r2SCAN predicts that PdNi7Si4 (I-42m) has a bulk modulus B_0 of 183 GPa.
r2SCAN+rVV10 predicts that C13H11FeNO (P-1) has a shortest H–C bond length of 1.08 Å, a shortest N–C bond length of 1.16 Å, a shortest C–O bond length of 1.23 Å, a first-neighbor distance r(C–C) of 1.41 Å and a shortest Fe–C bond length of 2.01 Å.
r2SCAN gives Pt6SrB2 (P6/mmm) a bulk modulus B_0 of 172 GPa.
HSE06+BSE gives C3H6O (P21/c) a lowest direct exciton binding energy of 3.538 eV and an E_X (lowest bright state) of 3.923 eV.
HSE06 predicts that AgAu2In (P4/mmm) (remark: doubtful: the cell and its end members may not have kept one structure) has a mixing enthalpy with respect to Pm-3m Ag3In and Pm-3m Au3In of -36.18 meV atom⁻¹.
r2SCAN gives OsPr2NaO6 (P21/c) a ΔH_f of -2.58 eV atom⁻¹.
In experiments on BeO (P63mc), the electronic permittivity is 2.95 (wurtzite), the refractive index is 1.73 and the size of the birefringence is 0.014 (single crystal). r2SCAN+D3(BJ) gives wurtzite BeO (P63mc) a frequency of the lowest Γ-point optical mode (negative values denote imaginary frequencies) of 340.6 cm-1, a relative permittivity ε_r (electronic contribution, averaged over directions) of 2.946, a long-wavelength refractive index n_∞ averaged over polarisation directions of 1.716 and a birefringence (n_e − n_o) of 0.016.
r2SCAN+rVV10 predicts that the Co(0001)/zircon-structured HfSiO4(100) interface (remark: this method failed a lab check: a work of adhesion's change between two substrates) has a work of interfacial separation per unit area of 1.01 J m-2, an interfacial work of adhesion (bounded above by 2γ of the metal) of 1.01 J m-2 and a Young contact angle θ_Y of 127 °.
r2SCAN+rVV10 gives Sn2AuSb (R3m) a plasma frequency ω_p of 7.14 eV, a root-mean-square Fermi velocity of 10.5 ×10⁵ m/s, a ρ_0λ product of 10.8 ×10⁻¹⁶ Ω m², a smallest principal plasma frequency of 6.10 eV, a maximum plasma frequency of 8.86 eV and a product of resistivity and electron mean free path along the most favourable axis of 7.09 ×10⁻¹⁶ Ω m².
r2SCAN shifted to the HSE06 gap predicts that PtSi4P4 (P1) has a static index of refraction (electronic only) of 4.39, a high-frequency dielectric constant of 19.2, an optical constant n at 589 nm of 3.82, a birefringence Δn at long wavelengths of 0.884, a double refraction for 589 nm light of 0.382 and a photon energy at which the direct absorption coefficient reaches 1 μm⁻¹ of 0.74 eV.
HSE06 predicts that YCaS2 (P63/mmc) has a calculated band-gap energy of 0.00 eV.
r2SCAN gives InLa (Pmma) a volume per atom of 30.1 Å3/atom.
r2SCAN predicts that Ga3BaLi2 (Cmcm) has a bulk modulus B_0 of 34 GPa.
r2SCAN predicts that Rh8La3Ca (R3m) has a ρ × λ (worst axis) of 18.0 ×10⁻¹⁶ Ω m².
r2SCAN gives the 119Sn Mössbauer spectrum of SnPt6Sc (P4/mmm) a Sn Mössbauer isomer shift with respect to CaSnO3 or SnO2 of 1.47 mm/s, a Sn quadrupole splitting of -0.13 mm/s, an electric field gradient (EFG) V_zz at tin nuclei of 1.55 ×10²¹ V/m² and an EFG asymmetry parameter η at the Sn site of 0.00.
r2SCAN gives the (0 1 1) face of Sn3Ag5Sr2 (Ibam) a vacuum work function of 3.70 eV.
r2SCAN+U gives CrSO4F (C2/c) (300 K) a v_median of heat carriers along the axis of smallest κ of 1.9 km/s and a κ-weighted median phonon lifetime for transport along the least conductive direction of 3.7 ps.
Measurements on Ti3AlC2 (P63/mmc) find a thermal conductivity of 40 W/(m K) (hexagonal MAX phase, ceramic, 298 K). r2SCAN gives α-titanium aluminum carbide 312 (300 K) (remark: metallic, and in good metals electrons carry most of the heat; the lattice part leaves out scattering by electrons, so may be too high) an electronic heat conductivity λ_e at room temperature by the Wiedemann–Franz–Lorenz law of 43 W/(m K), a lattice thermal conductivity κ_L of 34 W/(m K), a lattice thermal conductivity κ_pure of isotopically pure material of 38 W/(m K), a lattice thermal conductivity including grain-boundary scattering (100 nm grains) of 21 W/(m K), a thermal diffusivity due to phonons of 14 mm²/s, a constant-volume heat capacity of 2.43 MJ/(m³ K) and a heat-capacity-weighted mean anharmonic linewidth relative to frequency (%) of 0.41.
r2SCAN predicts that the (1 1 0) face of Ga3Sc7N2 (Cmmm) (outermost layer half a plane of Ga, subsurface Sc and Ga) has a surface energy per unit area of 1.49 J m-2.
r2SCAN+rVV10 gives the (001) surface of Sc5Ga2Sb (Cmcm) a vacuum work function of 2.99 eV.
r2SCAN+rVV10 gives C26H48N2O4 (P-1) an electron effective mass along [100] of 2.8 mₑ.
r2SCAN predicts that SbB3O6 (C2) has an electron density-of-states effective mass of 0.93 mₑ, a CB effective density of states at room temperature of 2.3e+19 cm⁻³, an energy separation to the next conduction band of 1.77 eV, a hole effective mass m_h* of 2.9 mₑ, a m_dh* of 3.8 mₑ and a N_v at room temperature of 1.8e+20 cm⁻³.
r2SCAN+D3(BJ) gives BiSe2 (P-1) (at 4 GPa) (remark: doubtful) a m_e* of 0.15 mₑ.
r2SCAN+rVV10 predicts that Sb2TeS2 (Pnma) has a volume per atom of 27.1 Å3/atom.